Simulation summary

Within r2SCAN+U, Rb4Mn3F12 (space group I41/amd) is found to have a total spin moment of 0.00 μB/formula unit.
Ge1 In2 Se4 (space group I222, #23) was studied in r2SCANh, where its total magnetic moment per formula unit equals 0.00 μB.
Cu1 O4 Pt2 (space group I4$_1$/a, #88) was studied in r2SCAN+U, where its total spin moment equals 0.00 μB per formula unit.
Rh3 Sn2 (space group P-3m1, #164) was studied in r2SCAN, where its total magnetic moment per formula unit equals 0.00 μB.
Ir1 Ni2 Si4 V2 (space group P3m1, #156) was studied in rMS-RPBEl (remark: another spin order may be lower), where its total spin moment equals 1.72 μB/formula unit.
Within r2SCAN+rVV10, AgCd2GaTe4 (space group I-42m) is found to have a magnetic moment per formula unit of 0.00 μB.
Within r2SCAN+D4, As3 P1 S4 Te1 (space group P-1, #2) is found to have a magnetic moment of 0.00 μB per formula unit.
F6 Hg1 Mg2 (space group P4$_2$/mnm, #136) was studied in r2SCAN, where its total magnetic moment equals 0.00 μB/formula unit.
As1 In1 Pt5 (space group P4/mmm, #123) was studied in r2SCAN+rVV10, where its net moment per formula unit equals 0.00 μB.
Ag3In2AlO6 (space group C2/m) was studied in r2SCAN, where its net magnetic moment per f.u. equals 0.00 μ_B.
Co1 Ni3 (space group Imm2, #44) was studied in r2SCAN, where its total spin moment equals 4.07 μB/formula unit.
Within PBEsol, awaruite (Ni$_3$Fe) is found to have a M$_{tot}$ of 4.8 μB per formula unit.
Hf1 O4 Pb1 (space group P2/c, #13) was studied in r2SCAN, where its total magnetic moment per formula unit equals 0.00 μB.
Within r2SCAN+rVV10, thallium magnesium chloride (TlMgCl$_3$) (space group P6$_3$/mmc, #194) is found to have a net moment of 0.00 μB/formula unit.
K4 O11 Ta2 Ti2 (space group R-3m, #166) was studied in r2SCAN+U, where its magnetic moment per formula unit equals 0.00 μB.
Au11 Ni1 Sr1 (space group C2/m, #12) was studied in r2SCAN, where its magnetic moment equals 0.00 μB per formula unit.
Re1 Zr8 (space group P-6m2, #187) was studied in r2SCAN (remark: the magnetic order is undecided), where its magnetic moment equals 0.7 μB per formula unit.
Cl1 Eu1 I1 (space group Pnma, #62) was studied in PBE+U, where its net moment equals 7.00 μB/formula unit.
Within r2SCAN, Co1 Ge2 Mn1 Th1 (space group P4/nmm, #129) is found to have a M$_{tot}$ of 0.00 μB per formula unit.
Ti7Pd11In2 (space group I4/mmm) was studied in r2SCAN (remark: the magnetic order is undecided), where its net moment equals 0.00 μB/formula unit.
Au1 Ba3 (space group Cmcm, #63) was studied in PBEsol, where its total magnetic moment equals 0.00 μB per formula unit.
Ta2MnAl3 (space group R-3m) was studied in r2SCAN, where its magnetic moment per formula unit equals 0.00 μB.
Within r2SCAN, K2PbSnO3 (space group R3) is found to have a magnetic moment of 0.00 μB per formula unit.
C2 Co1 Ni1 (space group P4/mmm, #123) was studied in PBE (remark: another spin order may be lower), where its total spin moment equals 0.94 μB/formula unit.